{"compound": "K4(S4)(SH)2", "space_group": "P1", "method": "r2SCAN+rVV10", "calculated density [g/cc]": 1.84, "cohesive energy [eV/atom]": 3.07}
{"compound": "CuGeSiP3", "space_group": "Cc", "method": "r²SCAN", "calculated density [g/cc]": 3.86, "formation energy with respect to competing phases [meV atom⁻¹]": 0, "cohesive energy [eV/atom]": 3.97}
{"compound": "NiRh3Ga2", "space_group": "P4/mmm", "method": "r²SCAN", "calculated density [g/cc]": 10.7}
{"compound": "Rb2AgCrCl6", "space_group": "Fm-3m", "method": "r²SCAN", "calculated density [g/cc]": 3.51, "formation energy with respect to competing phases [meV atom⁻¹]": -5, "cohesive energy [eV/atom]": 3.25}
{"compound": "Ti8V15O52(PO4)", "space_group": "R3", "method": "r²SCAN", "calculated density [g/cc]": 2.83, "formation energy with respect to competing phases [meV atom⁻¹]": 0, "cohesive energy [eV/atom]": 6.12}
{"compound": "HfZrRe2", "space_group": "Fm-3m", "method": "r²SCAN", "calculated density [g/cc]": 15.16, "cohesive energy [eV/atom]": 7.06, "DOS(EF) [per eV per atom]": 0.628}
{"compound": "Ir3Zn", "space_group": "P63/mmc", "method": "r²SCAN", "calculated density [g/cc]": 18.91, "formation energy with respect to competing phases [meV atom⁻¹]": 191, "cohesive energy [eV/atom]": 5.62, "DOS(EF) [per eV per atom]": 1.36}
{"compound": "langbeinite-type K2Mg2Be3F12", "method": "r²SCAN", "calculated density [g/cc]": 2.65}